Q: What does r²SCAN give for orthorhombic magnesium zirconium nitride MgZr3N (Cmcm, no. 63)?
A: The Mg-site Vzz is 1.61 ×10²¹ V/m², the electric field gradient asymmetry η at the magnesium nucleus is 0.11, the absolute value of eQV_zz/h at the magnesium nucleus is 7.73 MHz, the highest zero-field quadrupole resonance frequency of the Mg nuclei is 2.31 MHz, the N-site Vzz is 0.69 ×10²¹ V/m² and the electric field gradient asymmetry η at the nitrogen nucleus is 0.18.

Task: estimate the r2SCAN+U result for orthorhombic CoFeSb4O12 (Cmmm, no. 65).
Answer: Co-site Vzz -11.3 ×10²¹ V/m², electric field gradient asymmetry η at the cobalt nucleus 0.04, absolute value of eQV_zz/h at the cobalt nucleus 115 MHz, highest zero-field quadrupole resonance frequency of the Co nuclei 24.6 MHz, Fe-site Vzz 17.8 ×10²¹ V/m² and electric field gradient asymmetry η at the iron nucleus 0.11

Q: What does r²SCAN give for AgAl (P-6m2)?
A: The Al-site Vzz is -0.91 ×10²¹ V/m², the electric field gradient asymmetry η at the aluminum nucleus is 0.00, the absolute value of eQV_zz/h at the aluminum nucleus is 3.23 MHz and the highest zero-field quadrupole resonance frequency of the Al nuclei is 0.969 MHz.

Task: estimate the r²SCAN result for trigonal KGaAsH (P3m1, no. 156).
Answer: H-site Vzz 0.81 ×10²¹ V/m², electric field gradient asymmetry η at the hydrogen nucleus 0.00, absolute value of eQV_zz/h at the hydrogen nucleus 0.056 MHz and highest zero-field quadrupole resonance frequency of the H nuclei 0.042 MHz

Task: estimate the r²SCAN result for orthorhombic Ca2La3Mg2 intermetallic (Cmmm, no. 65).
Answer: Ca-site Vzz -0.36 ×10²¹ V/m², electric field gradient asymmetry η at the calcium nucleus 0.65, absolute value of eQV_zz/h at the calcium nucleus 0.354 MHz, highest zero-field quadrupole resonance frequency of the Ca nuclei 0.072 MHz and Mg-site Vzz 0.04 ×10²¹ V/m²

Q: What does r²SCAN give for hexagonal europium copper phosphide EuCuP (P63/mmc, no. 194)?
A: The Eu-site Vzz is -4.52 ×10²¹ V/m², the electric field gradient asymmetry η at the europium nucleus is 0.00, the absolute value of eQV_zz/h at the europium nucleus is 98.7 MHz, the highest zero-field quadrupole resonance frequency of the Eu nuclei is 29.6 MHz, the Cu-site Vzz is 9.33 ×10²¹ V/m² and the electric field gradient asymmetry η at the copper nucleus is 0.00.

Task: estimate the r²SCAN result for rhombohedral SrCo2Ga intermetallic (R-3m, no. 166).
Answer: Sr-site Vzz -11.2 ×10²¹ V/m², electric field gradient asymmetry η at the strontium nucleus 0.00, absolute value of eQV_zz/h at the strontium nucleus 82.7 MHz, highest zero-field quadrupole resonance frequency of the Sr nuclei 13.8 MHz, Co-site Vzz 2.15 ×10²¹ V/m² and electric field gradient asymmetry η at the cobalt nucleus 0.00

Task: estimate the r2SCAN+U result for FrMnInF6 (Imma).
Answer: Fr-site Vzz -1.17 ×10²¹ V/m², electric field gradient asymmetry η at the francium nucleus 0.66, Mn-site Vzz -3.66 ×10²¹ V/m², electric field gradient asymmetry η at the manganese nucleus 0.28, absolute value of eQV_zz/h at the manganese nucleus 29.2 MHz and highest zero-field quadrupole resonance frequency of the Mn nuclei 8.63 MHz

Task: estimate the r²SCAN result for Y2ScAlO6 (P21/c).
Answer: Al-site Vzz 0.50 ×10²¹ V/m², electric field gradient asymmetry η at the aluminum nucleus 0.97, absolute value of eQV_zz/h at the aluminum nucleus 1.78 MHz and highest zero-field quadrupole resonance frequency of the Al nuclei 0.472 MHz

Q: What does r²SCAN give for tetragonal EuCd11 intermetallic (I41/amd, no. 141)?
A: The Eu-site Vzz is -1.03 ×10²¹ V/m², the electric field gradient asymmetry η at the europium nucleus is 0.00, the absolute value of eQV_zz/h at the europium nucleus is 22.5 MHz and the highest zero-field quadrupole resonance frequency of the Eu nuclei is 6.74 MHz.

Task: estimate the r2SCAN+rVV10 result for rhombohedral thallium silver bismuth iodide TlAg2BiI6 (R3, no. 146).
Answer: Tl-site Vzz 3.81 ×10²¹ V/m², electric field gradient asymmetry η at the thallium nucleus 0.00, Bi-site Vzz 2.17 ×10²¹ V/m², electric field gradient asymmetry η at the bismuth nucleus 0.00, absolute value of eQV_zz/h at the bismuth nucleus 22.1 MHz and highest zero-field quadrupole resonance frequency of the Bi nuclei 3.69 MHz

Q: What does r²SCAN give for hexagonal Y10PdCd3 intermetallic (P63/mmc, no. 194)?
A: The Pd-site Vzz is 21.5 ×10²¹ V/m², the electric field gradient asymmetry η at the palladium nucleus is 0.00, the absolute value of eQV_zz/h at the palladium nucleus is 343 MHz, the highest zero-field quadrupole resonance frequency of the Pd nuclei is 103 MHz, the Cd-site Vzz is 6.11 ×10²¹ V/m² and the electric field gradient asymmetry η at the cadmium nucleus is 0.43.